Calculated properties

Within DFT-PBEsol, Li2SrSnSe4 (I-42m) is found to have a cell volume V (16 atoms) of 396.0 Å³.
Within DFT-r2SCAN, melilite-type Ca2Al2GeO7 is found to have a cell volume of 307.7 Å³ and a number of formula units Z of 2.
Nb2V3N5 (P-6m2) was studied in DFT-r2SCAN, where its volume of the conventional unit cell (Z = 1) equals 95.16 Å³ and its volume per atom equals 9.516 Å³.
Within HSEsol, the rubidium gold antimonide Rb2AuSb (Cmcm) is found to have a unit cell volume of 586.1 Å³, a number of formula units Z of 4 and a volume per atom of 36.63 Å³.
Within MACE-MPA-0 (machine-learned potential), ilmenite CoTiO3 is found to have a cell volume (hexagonal axes) of 319.6 Å³, a number of formula units Z of 6 and a volume per atom of 10.65 Å³.
Within DFT-HSE06, intermetallic VCu3 (Fm-3m) is found to have a unit-cell volume (Z = 4) of 193.9 Å³ and a volume per atom of 12.12 Å³.
In3AlP4 (Pmmm) was studied in RPBE, where its unit cell volume equals 177.7 Å³, its number of atoms in the cell equals 8 and its volume per atom equals 22.21 Å³.
Within DFT-r2SCAN, intermetallic RbNa2Bi (Fm-3m) (remark: doubtful: two programs disagree under PBEsol) is found to have a unit cell volume (16 atoms) of 512.5 Å³.
the strontium rhodium arsenide SrRh5As2 (Immm) was studied in DFT-r2SCAN, where its conventional cell volume (16 atoms) equals 269.3 Å³.
Within r2SCAN-L, AuCd-type NbPt is found to have a volume of the conventional unit cell of 65.80 Å³ and a number of atoms in the cell of 4.
Within MACE-MPA-0 (machine-learned potential), intermetallic HfTiAuCu (P4mm) is found to have a volume of the unit cell (4 atoms) of 67.56 Å³.
Within DFT-r2SCAN, CsBi3Se5 (Pnma) is found to have a cell volume of 1201 Å³ and a number of atoms in the cell of 36.
Within r2SCAN+rVV10, γ-CuBr (F-43m) is found to have a volume of the conventional unit cell of 178.0 Å³, a number of atoms in the cell of 8 and a volume per atom of 22.25 Å³.
the iridium platinum silicide IrPtSi2 (Pmn21) was studied in DFT (LDA), where its volume of the conventional unit cell (8 atoms) equals 113.7 Å³.
intermetallic ScHfAl (P4/nmm) was studied in SOGGA, where its unit-cell volume equals 127.7 Å³, its number of atoms in the cell equals 6 and its volume per atom equals 21.28 Å³.
Na2GeS3 (Cmc21) was studied in MACE-MPA-0 (machine-learned potential), where its cell volume V (Z = 4) equals 615.8 Å³.
Within DFT-PBEsol, intermetallic ZnSc3Ru2 (P4/mmm) is found to have a unit cell volume (6 atoms) of 99.85 Å³.
Hf2NbCN2 (Imm2) was studied in DFT-r2SCAN, where its volume of the unit cell equals 138.4 Å³ and its number of atoms in the cell equals 12.
the titanium oxide Ti8O13 (R-3) was studied in r2SCAN+U+rVV10, where its volume of the conventional unit cell (hexagonal axes, 63 atoms) equals 752.8 Å³ and its volume per atom equals 11.95 Å³.
ordered Na0.25Li0.75BO2 (P1) was studied in DFT-r2SCAN, where its conventional cell volume equals 163.7 Å³, its number of atoms in the cell equals 16 and its volume per atom equals 10.23 Å³.
Within SevenNet-0 (machine-learned potential), ZrGeO4 (C2/m) is found to have a volume of the conventional unit cell (Z = 4) of 324.7 Å³ and a volume per atom of 13.53 Å³.
Within DFT-r2SCAN, UHf4N5 (R-3m) is found to have a volume of the unit cell (hexagonal axes) of 365.4 Å³ and a number of formula units Z of 3.
the molybdenum sulfide MoS2 (P63mc) was studied in rev-vdW-DF2, where its cell volume equals 104.8 Å³ and its number of atoms in the cell equals 6.
Within r2SCAN+rVV10, Cu3Au-type PtCu3 is found to have a volume of the conventional unit cell of 49.36 Å³ and a number of atoms in the cell of 4.
Within DFT-r2SCAN, the barium silver gold selenide BaAgAuSe2 (Cmme) is found to have a cell volume V (Z = 4) of 514.3 Å³ and a volume per atom of 25.71 Å³.
Ti4PdPt3 (Fmm2) was studied in EAM (force field), where its conventional cell volume equals 521.7 Å³ and its number of atoms in the cell equals 32.
intermetallic SrCa3Pd (Pm-3m) was studied in DFT-r2SCAN, where its volume of the unit cell equals 190.5 Å³ and its number of formula units Z equals 1.
Within DFT-HSE06, Ag3SbTe4 (I-42m) is found to have a cell volume V of 535.7 Å³ and a number of formula units Z of 2.
the iridium silicide Ir2Si (Fm-3m) was studied in DFT (LDA), where its cell volume V (12 atoms) equals 174.2 Å³.
ordered Mg0.5Zn0.5O (P-4m2) was studied in DFT-r2SCAN, where its conventional cell volume (4 atoms) equals 47.24 Å³.
ordered Zn0.5Cd0.5Se (P-4m2) was studied in DFT-PBE, where its conventional cell volume (4 atoms) equals 106.3 Å³ and its volume per atom equals 26.56 Å³.
the holmium aluminum carbide HoAl3C3 (P63/mmc) was studied in DFT-r2SCAN, where its unit cell volume (14 atoms) equals 173.6 Å³.